First-principles data

As measured, Sr2MgWO6 (I4/m) has an optical gap of 3.6 eV (onset of absorption, approximate). G0W0 from r2SCAN gives Sr2MgWO6 in I4/m a theoretical G0W0 band gap of 5.08 eV.

G0W0 from r2SCAN gives SmTmO3 in Pnma (remark: 4f levels left out) a theoretical G0W0 band gap of 7.07 eV.

When RbBr (Fm-3m) is measured, the band gap is 7.4 eV (rocksalt). G0W0 from r2SCAN gives B1 rubidium bromide a theoretical G0W0 band gap of 7.40 eV.